Calculated properties

MACE-MPA-0 (machine-learned potential) predicts that Ge5S3Se2 [Immm] has a lowest optical phonon at the zone centre (negative if imaginary) of -99.75 cm⁻¹. PET-OMat-S (machine-learned potential) gives Ga2GeTe [I-42d] a lowest optical phonon at the zone centre (negative if imaginary) of 53.61 cm⁻¹. HSE06 predicts that AlAs4B2Ga [Amm2] has a lowest optical phonon at the zone centre (negative if imaginary) of 82.65 cm⁻¹. r2SCAN predicts that Ga4InP5 [Imm2] has a lowest optical phonon at the zone centre (negative if imaginary) of 70.51 cm⁻¹, a mean lattice thermal conductivity at 300 K of 44.54 W/(m K) and a mean lattice thermal conductivity at 300 K with a single isotope of each element of 46.45 W/(m K). PET-MAD-S 1.6 (machine-learned potential) gives ClF2Na3 [P-3m1] a lowest optical phonon at the zone centre (negative if imaginary) of 114.0 cm⁻¹. PET-OMat-S+D3(BJ) (machine-learned potential) predicts that CdS3Te2Zn4 [Imm2] has a lowest optical phonon at the zone centre (negative if imaginary) of 30.83 cm⁻¹. r2SCAN gives Ga2PSb [R3m] a lowest optical phonon at the zone centre (negative if imaginary) of 60.86 cm⁻¹, a mean lattice thermal conductivity at 300 K of 24.83 W/(m K), a lattice thermal conductivity across the c axis at 300 K of 25.83 W/(m K), a lattice thermal conductivity along the c axis at 300 K of 22.81 W/(m K) and a mean lattice thermal conductivity at 300 K with a single isotope of each element of 25.58 W/(m K). HSE06 predicts that NiRhSc2 [P4/mmm] has a lowest optical phonon at the zone centre (negative if imaginary) of 131.1 cm⁻¹.